At the r2SCAN level, BiNiY [P6_3/mmc, hexagonal] shows a density of 8.879 g/cm³, a mean distance to the nearest neighbour of 2.776 Å, a lattice constant a of 4.419 Å, a lattice constant c of 7.888 Å and a mean distance from the Bi site to its 3 nearest neighbours of 2.551 Å.
According to r2SCAN, Zr2CrS4 [C2/m, monoclinic] has an elastic constant (C11) of 138 GPa, an elastic constant (C12) of 43.5 GPa, an elastic constant (C13) of 23.3 GPa, an elastic constant (C22) of 155 GPa, an elastic constant (C23) of 30.0 GPa and an elastic constant (C33) of 139 GPa.
At the HSE06 level, Pr on K's site in K3MnCrO8 [R3m] (site 3a at 0 0 0) (remark: further charges may be stable; 4f levels left out) shows a transition level above valence band (+2/+1) of 0.63 eV and a transition level below conduction band (+2/+1) of 1.42 eV.
According to r2SCAN+U+rVV10, LiFeBr4 [I-4] has a net magnetic moment of 0.00 μB/atom.
According to r2SCAN, AgLa2Y [I-4m2] (on the lattice of MgLa2Y) has a lowest optical phonon at the zone centre (negative if imaginary) of -47.83 cm⁻¹.
According to HSE06, PdSe2 [C2/c] has a net magnetic moment of 0.00 μB/atom.
At the r2SCAN level, MnCo3Se4 [P-43m, cubic] shows a net magnetic moment of 0.00 μB/atom.
According to r2SCAN, PtCuSb [Cmce] has an interband ε2 (3 eV) of 11 and an interband ε2 (5 eV) of 7.3.
At the r2SCAN level, Y2Au3InAl4 [P-4m2] (remark: metallic, and in good metals electrons carry most of the heat) shows a bulk over shear modulus of 2.47, a longitudinal sound speed of 4.40 km/s, a transverse sound speed of 2.25 km/s, a mean sound speed of 2.53 km/s, a Debye temperature of 277 K and a minimum lattice thermal conductivity of 0.67 W/(m K).
According to EAM (force field), Ni4Co3W [I4/mmm, tetragonal] (remark: without LO-TO splitting) has a highest zone-center phonon frequency of 310 cm-1.
At the HSE06 level, a defect pair of a Zn atom occupying an In lattice site and an O-site vacancy in bixbyite indium sesquioxide [Ia-3, cubic] shows a net spin moment (charge +1) of 0 μB.
According to HSE06, BiO(NO3) [Pcca] has a theoretical band gap of 4.09 eV.